First-principles data

a (111)-oriented GeSnSr2Te4 surface [P2/m] (GeSnSr2Te4-terminated, with GeSnSr2Te4 beneath, from the bulk band edges) was studied in r2SCAN+rVV10, where its surface ionization energy equals 4.2 eV. Within r2SCAN+rVV10, a (010)-oriented Na2O4SiZn surface [Pc] is found to have a surface ionization energy of 5.4 eV. a (010)-oriented AlPSZn surface [Pmn21] was studied in DFT (r2SCAN), where its surface ionization energy equals 5.7 eV. a (11-1)-oriented Ag2Al2STe3 surface [C2] (AlTe-terminated, with Te beneath, from the bulk band edges) was studied in r2SCAN+rVV10, where its surface ionization energy equals 5.5 eV.